First-principles data

PbTlBr3 [#62] was studied in r2SCAN meta-GGA, where its conventional cell volume (Z = 4) equals 677.0 Å³. Fe3Pt2 [#139] was studied in DFT (PBE), where its conventional cell volume equals 134.9 Å³ and its number of formula units Z equals 2. ZrSiN2 [P4/mmm] was studied in MACE-MPA-0 (machine-learned potential), where its conventional cell volume (4 atoms) equals 45.05 Å³. Sr2AgMoO6 [P21/c] was studied in r2SCAN meta-GGA, where its conventional cell volume equals 270.8 Å³ and its number of atoms in the cell equals 20. Within PBE+SOC, L12 LaSn3 [Pm-3m] is found to have a conventional cell volume (Z = 1) of 111.6 Å³ and a volume per atom of 27.90 Å³. ScYSb [#139] was studied in N12, where its conventional cell volume (12 atoms) equals 292.8 Å³ and its volume per atom equals 24.40 Å³. Within r2SCAN meta-GGA, Rh3TiB [#221] is found to have a conventional cell volume of 66.24 Å³, a number of atoms in the cell of 5 and a volume per atom of 13.25 Å³. K2LiSbI6 [Fm-3m] was studied in PET-OMat-S (machine-learned potential), where its conventional cell volume (Z = 4) equals 1716 Å³. zircon lutetium vanadate was studied in DFT-LDA, where its conventional cell volume equals 292.5 Å³ and its number of formula units Z equals 4. Within PET-OMat-S (machine-learned potential), AlPSe4 [#82] is found to have a conventional cell volume of 335.3 Å³ and a number of atoms in the cell of 12. MgScZnSn [F-43m] was studied in PET-OMAD-S (machine-learned potential), where its conventional cell volume (Z = 4) equals 317.9 Å³. Al2AsP [Pmc21] was studied in DFT (PBEsol), where its conventional cell volume equals 173.2 Å³ and its number of formula units Z equals 2.